Simulation summary

Formula & Symmetry & System & Theory & Result \\
\hline
intermetallic MgZr$_{2}$Rh & P4mm, No. 99 & +1% uniaxial strain along [110] & LAK & D(E) averaged from about 0.2 eV below to about 0.2 eV above E$_{F}$ 0.440 states/eV per atom; avg. Fermi velocity v$_{F}$ 4.286 10⁵ m/s \\
In4AlPAs4 & Imm2 & +2% uniaxial strain along [100] & DFT-r2SCAN & average volume per atom 26.9 Å3/atom \\
chalcopyrite-type ZnSnSb$_{2}$ & - & - & r2SCAN+rVV10 shifted to the HSE06 gap & computed onset–gap separation (E$_{onset}$ − E$_{gap}$) 0.09 eV; direct optical absorption onset E$_{onset}$ at 10 μm⁻¹ 1.62 eV; direct absorption coefficient at 589 nm 46 per μm; limiting efficiency of a 0.5-micrometre-thick solar cell based on the direct absorption spectrum 16.7 % \\
Sc$_{5}$Si$_{2}$Te$_{2}$ & - & film with its surfaces parallel to the (001) planes, about 11 Å thick (on the ordered crystal's own axes), with Ga for the outermost Sc & HISS & D(E) averaged from about 0.2 eV below to about 0.2 eV above E$_{F}$ 0.531 states/eV per atom \\